ScTe3 in Cmcm was studied in DFT-r2SCAN, where its density equals 6.15 g/cm³, its energy above competing phases equals 108 meV/atom, its cohesive energy equals 3.50 eV/atom and its states at Fermi level equals 0.23 per eV per atom.
Ca8Pt2Au3 in Cmmm, no. 65 was studied in DFT-r2SCAN, where its elastic constant (C11) equals 65.4 GPa, its elastic constant (C12) equals 24.0 GPa, its elastic constant (C13) equals 45.9 GPa, its elastic constant (C22) equals 82.2 GPa, its elastic constant (C23) equals 25.3 GPa and its elastic constant (C33) equals 65.7 GPa.